Calculated properties

When Ag₂HgSnSe₂S₂ (Fmm2) is calculated with r²SCAN+rVV10, the αs (opaque sample) is 73 %, the luminous transmittance of a 10 nm thick film is 60 %, the hyperbolic bandwidth is 0.00 eV and the average interband ε₂ between 800 and 2500 nm is 2.9.

We ran r2SCAN meta-GGA on Ti₂Si (P6₃/mmc) and found that its αs (opaque sample) is 43 %, its luminous transmittance of a 10 nm thick film is 21 %, its hyperbolic bandwidth is 0.00 eV and its average interband ε₂ between 800 and 2500 nm is 47.

When BaAuAs (P6₃/mmc) is calculated with r²SCAN+rVV10, the αs (opaque sample) is 61 %, the luminous transmittance of a 10 nm thick film is 26 %, the hyperbolic bandwidth is 0.00 eV and the average interband ε₂ between 800 and 2500 nm is 9.0.